DFT results

HgZnTe₂ (R3m)
functional: r²SCAN
volume of the conventional unit cell (hexagonal axes): 767.5 Å³
number of formula units Z: 6

YMg₅ (P6/mmm)
functional: GGA-PBEsol
unit cell volume (6 atoms): 147.5 Å³

FeB₂ (P6/mmm)
functional: DFT-LDA
remark: doubtful
cell volume V: 20.44 Å³
number of formula units Z: 1

brookite (TiO₂)
functional: SevenNet-l3i5+D3(BJ) (machine-learned potential)
unit cell volume (24 atoms): 259.9 Å³
volume per atom: 10.83 Å³

La8AgAuAl2 (I4/mmm)
functional: TM
volume of the conventional unit cell (Z = 2): 694.9 Å³

Mg2Pt9Ir (P4/mmm)
functional: TM
remark: doubtful
cell volume V (12 atoms): 178.9 Å³

FeNi₂Zn (I4/mmm)
functional: r²SCAN
unit cell volume: 91.60 Å³
number of formula units Z: 2

Mn (Fm3̄m)
functional: GGA-PBEsol
remark: doubtful
unit-cell volume (4 atoms): 41.70 Å³
volume per atom: 10.42 Å³

CaSn2O4 (Imma)
functional: r²SCAN
unit cell volume (28 atoms): 430.6 Å³

TaV₂W₂Mo (Amm2)
functional: HSE
volume of the unit cell: 182.2 Å³
number of atoms in the cell: 12

HfPo (P6₃/mmc)
functional: r²SCAN
unit-cell volume (4 atoms): 101.5 Å³

MgHg₄STe₄ (Imm2)
functional: r²SCAN
unit cell volume: 656.6 Å³
number of formula units Z: 2

BaFeO4 (I41/amd)
functional: GGA-PBE
unit cell volume (Z = 4): 432.5 Å³

CuInNiSn₂ (P3m1)
functional: GGA-PBEsol
volume of the unit cell: 95.04 Å³
number of formula units Z: 1
volume per atom: 19.01 Å³

L10 FePd (P4/mmm)
functional: GGA-PBE
unit cell volume (2 atoms): 27.70 Å³

Ta₂NbCN₂ (Pm)
functional: r²SCAN
unit cell volume: 70.03 Å³
number of formula units Z: 1
volume per atom: 11.67 Å³

zinc-blende Si₀.₅Ge₀.₅ (F4̄3m)
functional: vdW-DF-cx
cell volume (8 atoms): 169.9 Å³

IrRu₄Ni₃ (P2/m)
functional: GGA-PBEsol
volume of the conventional unit cell (Z = 1): 100.0 Å³
volume per atom: 12.50 Å³

Ti₃Ir₃Ge₂Si (P3)
functional: GGA-PBE
unit cell volume: 137.8 Å³
number of atoms in the cell: 9
volume per atom: 15.31 Å³

LaPtZn2Si (Imm2)
functional: r²SCAN
unit cell volume (10 atoms): 187.6 Å³
volume per atom: 18.76 Å³

LuSc₃B₈ (P6/mmm)
functional: PET-OMat-S (machine-learned potential)
volume of the unit cell: 124.5 Å³
number of atoms in the cell: 12

Zn₅Se₄S (I4̄)
functional: HSE
volume of the unit cell: 449.6 Å³
number of formula units Z: 2
volume per atom: 22.48 Å³

Ti₂Fe₂Ir₂ZnSi (P4̄m2)
functional: r²SCAN
unit cell volume: 102.7 Å³
number of formula units Z: 1

FeCoPd₂Ni₅ (Cm)
functional: HSE
unit cell volume: 226.4 Å³
number of formula units Z: 2

MnNi2 (C2/m)
functional: r²SCAN
cell volume: 273.1 Å³
number of atoms in the cell: 24

YScCuAg (F4̄3m)
functional: r²SCAN
unit cell volume (16 atoms): 328.1 Å³
volume per atom: 20.51 Å³

LaRh2Ge2 (I4/mmm)
functional: r²SCAN
unit-cell volume (Z = 2): 186.9 Å³

KH (Fm3̄m)
functional: r2SCAN+D4
cell volume V: 178.3 Å³
number of atoms in the cell: 8

Sr₂Ru₂Ge (Immm)
functional: r²SCAN
conventional cell volume: 228.8 Å³
number of formula units Z: 2

Hf₂N₂S (Immm)
functional: r²SCAN
unit cell volume (Z = 2): 164.4 Å³
volume per atom: 16.44 Å³

CuAu-ordered Ga₀.₅Al₀.₅N
functional: GGA-PBE
volume of the conventional unit cell (4 atoms): 44.78 Å³

VMnFe₄Si₂ (P4/mmm)
functional: r²SCAN
unit-cell volume (Z = 1): 89.36 Å³